RhGa₂Ge (Cmcm) / DFT-r2SCAN / interband ε2 (3 eV) 19 / interband ε2 (5 eV) 12
ZrSn(PO4)2 (C2/m) / DFT-r2SCAN / electron density of states mass 3.5 m_e / effective density of conduction states at 300 K 1.7e+20 per cm³ / distance to the next conduction band 0.30 eV / hole mass 1.7 m_e / hole density of states mass 2.7 m_e / effective density of valence states at 300 K 1.1e+20 per cm³
wurtzite BeO (P63mc), vacancy of Be next to a vacancy of Be / DFT-HSE06 (remark: v_Be–v_Be(+1) can rearrange into a lower defect; the host may rearrange around v_Be–v_Be(+1); v_Be–v_Be can rearrange into a lower defect) / binding energy (positive if they attract) (v_Be(0) + v_Be(+1) → v_Be–v_Be(+1)) 0.75 eV
RaP₈ (P1̄) / DFT-HSE06 / computed least direct gap 1.82 eV